r2SCAN meta-GGA gives ZnBa<sub>2</sub>Sb<sub>2</sub> in Ibam, no. 72 a r2SCAN electron-phonon coupling constant λ at a doping of 0.1 holes per atom of 0.16, an ω<sub>log</sub> (r2SCAN, 0.1 holes/atom) of 9.3 meV, a r2SCAN superconducting transition temperature from anisotropic theory with 0.1 holes per atom of 0.0 K and a r2SCAN superconducting transition temperature at a doping of 0.1 holes per atom of 0.0 K.